{"compound": "CdTlSbTe", "space_group": "R3m", "method": "PBEsol", "lowest optical phonon at the zone centre (negative if imaginary) [cm⁻¹]": 24.74}